## Be2Si2As3P (C2, monoclinic), aluminum-for-beryllium substitution, defect formation energy minimized over growth conditions
r2SCAN with HSE06 band edges results
formation energy with Fermi level at valence band top (charge +1): -0.33 eV
formation energy with Fermi level at valence band top (charge 0): 1.22 eV